When magnesium substituting for lithium (Mg_Li) in La5 Li5 N12 Si4 (P-4b2, tetragonal) (2c site at fractional coordinates (0, 0.5, 0), growth optimized for forming this defect) is calculated with r2SCAN with HSE06 band edges (remark: further charges may be stable), the defect formation energy ΔH_D,q (q = +1, E_F = E_V) is -2.35 eV and the defect formation energy ΔH_D,q (q = 0, E_F = E_V) is 1.13 eV. When As2 Fr2 Ga2 O1 (C2/m, monoclinic) is calculated with PET-MAD-S 1.6 (machine-learned potential), the mean atomic volume is 28.1 Å³ per atom. We ran vdW-DF-cx on F1 Mg1 O1 (C2/m, monoclinic) and found that its lowest optical phonon frequency at Γ (imaginary shown as negative) is 187.8 cm-1. When holes in As1 F6 Rb1 (R-3, rhombohedral) is calculated with r2SCAN+SOC (remark: The holes are so heavy that they may hop rather than move in bands, which the calculation assumes), the S at carrier concentration 1e+18 cm⁻³ and T = 600 K is 916 μV/K, the S at carrier concentration 1e+19 cm⁻³ and T = 600 K is 718 μV/K, the S at carrier concentration 1e+20 cm⁻³ and T = 600 K is 520 μV/K and the S at carrier concentration 1e+21 cm⁻³ and T = 600 K is 322 μV/K. When Ag1 F7 Ru1 (P21/c, monoclinic) is calculated with r2SCAN+rVV10 shifted to the HSE06 gap, the calculated absorption onset energy minus bandgap is 0.00 eV, the energy at which direct absorption first reaches 10 per micrometre is 2.67 eV, the α_dir(589 nm) is 0.00 per μm and the ideal solar cell efficiency for a 0.5 μm thick absorber with direct absorption only is 9.4 %. When P2 Sn1 (Cmmm, orthorhombic) is calculated with r2SCAN, the electronic density of states at the Fermi level N(E_F) is 0.35 per eV per atom. When Ca2YAgSe4 (P2/m) is calculated with r2SCAN+rVV10, the mean atomic volume is 24.8 Å³ per atom. When sulfur on the mercury site (S_Hg) in ordered Hg0.5Zn0.5S (Cm, monoclinic) (2a (0, 0, 0), allowed μ_i giving the lowest defect ΔH_f) is calculated with r2SCAN with HSE06 band edges (remark: further charges may be stable), the defect formation energy ΔH_D,q (q = +2, E_F = E_V) is 0.84 eV, the defect formation energy ΔH_D,q (q = +1, E_F = E_V) is 0.93 eV and the defect formation energy ΔH_D,q (q = 0, E_F = E_V) is 1.64 eV. We ran r2SCAN+rVV10 on Br1 Cl3 Mg1 Tl2 (Immm, orthorhombic) and found that its nearest-neighbour Mg–Cl distance is 2.45 angstrom, its nearest-neighbour Mg–Br distance is 2.60 angstrom and its nearest-neighbour Tl–Cl distance is 3.10 angstrom. When F6 Fr2 K1 Pb1 (Fm-3m, cubic) is calculated with r2SCAN, the magnitude of the spin contribution to the lead magnetic moment in the presence of SOC is 0.17 μ_B. We ran r2SCAN on ordered ZnGeAs1.5P0.5 (C2, monoclinic) and found that its rms vibrational amplitude of As in the a direction at 298 K is 0.088 angstrom, its rms displacement of As along the b axis at 298 K is 0.088 angstrom, its 298 K rms displacement ⟨u_c²⟩^(1/2) of arsenic atoms is 0.087 angstrom, its rms vibrational amplitude of P in the a direction at 298 K is 0.085 angstrom, its rms displacement of P along the b axis at 298 K is 0.088 angstrom and its 298 K rms displacement ⟨u_c²⟩^(1/2) of phosphorus atoms is 0.087 angstrom. We ran r2SCAN with HSE06 band edges on tin substituting for bismuth (Sn_Bi) in Bi2 Dy1 I1 O4 (P4/mmm, tetragonal) (at the chemical potential limit most favorable to the defect) and found that its formation energy (E_F = E_g/2) is 1.60 eV.